- NaLi3C4N4 (space group Pm): r²SCAN (remark: doubtful: the cell isn't fully relaxed) volume of the conventional unit cell 231.3 Å³, number of formula units Z 1, volume per atom 19.27 Å³
- Cs2IBr (space group Pmma, #51): r²SCAN+rVV10 volume of the conventional unit cell 342.5 Å³, number of formula units Z 2, volume per atom 42.81 Å³
- selenium (space group Pbam, #55): r²SCAN+rVV10 volume of the conventional unit cell (4 atoms) 98.44 Å³
- BaMg5Pd2 (space group Immm): r²SCAN+rVV10 volume of the conventional unit cell (Z = 2) 377.6 Å³
- Cd6SSeTe4 (space group P3m1): GGA-PBEsol volume of the conventional unit cell (12 atoms) 377.5 Å³
- Co2TiCu2 (space group R-3m, #166): GGA-PBEsol volume of the conventional unit cell (hexagonal axes, 15 atoms) 174.1 Å³
- Sc7C5 (space group C2/m, #12): r²SCAN volume of the conventional unit cell 340.6 Å³, number of atoms in the cell 24, volume per atom 14.19 Å³
- MoCl3 (space group Pm-3m): BEEF-vdW volume of the conventional unit cell 112.5 Å³, number of atoms in the cell 4
- Ti6AgTe2 (space group P-62m, #189): r²SCAN volume of the conventional unit cell 165.4 Å³, number of atoms in the cell 9, volume per atom 18.37 Å³
- FePd7 (space group I4/mmm): r²SCAN volume of the conventional unit cell 235.0 Å³, number of atoms in the cell 16, volume per atom 14.69 Å³
- galena (lead(II) sulfide) (space group Fm-3m, #225): PW91 volume of the conventional unit cell (Z = 4) 215.2 Å³
- SrMg2Ga2N4 (space group P4/m, #83): r²SCAN volume of the conventional unit cell (Z = 2) 230.4 Å³
- CdHgSSe (space group P3m1, #156): GGA-PBE volume of the conventional unit cell 227.4 Å³, number of formula units Z 2
- CaIrO3 (space group R-3): r²SCAN volume of the conventional unit cell (hexagonal axes, Z = 6) 378.9 Å³
- Cu2CdSnO4 (space group P-3m1, #164): r²SCAN volume of the conventional unit cell 115.4 Å³, number of formula units Z 1
- Hf3MoW2C3N3 (space group P31m, #157): GGA-PBEsol volume of the conventional unit cell (12 atoms) 131.7 Å³
- Cd5ZnSSe5 (space group Cm, #8): PET-OMat-S (machine-learned potential) volume of the conventional unit cell (Z = 2) 675.7 Å³
- Cu2InAlSeS3 (space group P1, #1): r²SCAN volume of the conventional unit cell 164.2 Å³, number of formula units Z 1
- AuCuSn2 (space group P-3m1): SevenNet-0 (machine-learned potential) volume of the conventional unit cell 258.3 Å³, number of atoms in the cell 12
- C6H16Ag2Br4N2 (space group P2_1/c, #14): r²SCAN+rVV10 volume of the conventional unit cell (Z = 2) 699.0 Å³
- Zn2CdO3 (space group Cmc2_1, #36): HSE volume of the conventional unit cell 317.1 Å³, number of formula units Z 4, volume per atom 13.21 Å³
- Lu2ZnGe2 (space group Immm, #71): MACE-MPA-0 (machine-learned potential) volume of the conventional unit cell 201.7 Å³, number of formula units Z 2
- Rb2CrVF10 (space group Pmc2_1, #26): PBE+U volume of the conventional unit cell 474.9 Å³, number of atoms in the cell 28
- Cs3CoO4 (space group Fmm2, #42): r²SCAN+U volume of the conventional unit cell 733.8 Å³, number of formula units Z 4